{"compound": "BaRu(AsO4)2", "space_group": "P-3", "method": "r2SCAN shifted to the HSE06 gap", "long-wavelength refractive index": 2.04, "optical dielectric constant": 4.15, "refractive index n (λ = 589 nm)": 1.95, "optical anisotropy Δn in the long-wavelength limit": 0.162, "birefringence (λ = 589 nm)": 0.970, "threshold energy for direct absorption of 1 per micrometer [eV]": 1.93}